DFT results

Calculations on LuPd (110) on a Dy2O2Te (103) substrate with r²SCAN+rVV10 yield a shortest nearest-neighbour distance across the interface of 2.14 angstrom and a dipole potential step across the interface of 0.46 eV.

Calculations on CuInTe2 (001) on a ZnTe (100) substrate, lattice match 2 with r²SCAN+rVV10 yield a smallest atom-to-atom distance between the two slabs of 2.56 angstrom.

Calculations on LaCd (110) on a CdTe (110) substrate with r²SCAN+rVV10 yield a shortest nearest-neighbour distance across the interface of 2.89 angstrom and a dipole potential step across the interface of -0.923 eV.

Calculations on SiTe2 (01-11) on a NaBr (100) substrate with r²SCAN+rVV10 yield a shortest nearest-neighbour distance across the interface of 3.29 angstrom and a dipole potential step across the interface of 0.327 eV.

With r²SCAN+rVV10, we obtain for HgIn (01-12) on an OsP2 (010) substrate a shortest nearest-neighbour distance across the interface of 2.68 angstrom and a dipole potential step across the interface of -0.99 eV.

Calculations on trigonal SiO2 (10-10) on an AlN (10-10) substrate, lattice match 2 with r²SCAN+rVV10 yield a shortest nearest-neighbour distance across the interface of 1.73 angstrom.

Calculations on Nb5Se4 (100) on a Ca3GeO (121) substrate with r²SCAN+rVV10 yield a shortest nearest-neighbour distance across the interface of 3.01 angstrom and a dipole potential step across the interface of 1.85 eV.

With r²SCAN+rVV10, we obtain for Nb (110) on a MgWO4 (010) substrate a shortest nearest-neighbour distance across the interface of 2.16 angstrom and a dipole potential step across the interface of 1.10 eV.